First-principles data

We ran r²SCAN+rVV10 on amorphous indium silicon tin magnesium oxide (Si/(In+Si+Sn+Mg) = 0.24, Sn/(In+Si+Sn+Mg) = 0.23, Mg/(In+Si+Sn+Mg) = 0.12) (remark: a learned potential made the glass) and found that its ε∞ is 3.57 and its relative permittivity εr (static) is 13.2.
We ran r²SCAN+rVV10 on a-SiBON (26.9 at.% Si, 15.1 at.% B, 20.9 at.% O and 37.1 at.% N) (remark: a learned potential made the glass) and found that its ε∞ is 3.22 and its relative permittivity εr (static) is 6.02.
We ran r²SCAN+rVV10 on amorphous Nb55Hf45 oxide (remark: a learned potential made the glass) and found that its ε∞ is 4.33 and its relative permittivity εr (static) is 18.1.
When amorphous silicon aluminum zirconium oxide (Al/(Si+Al+Zr) = 0.25, Zr/(Si+Al+Zr) = 0.23) is calculated with r²SCAN+rVV10 (remark: a learned potential made the glass), the ε∞ is 2.74 and the relative permittivity εr (static) is 7.60.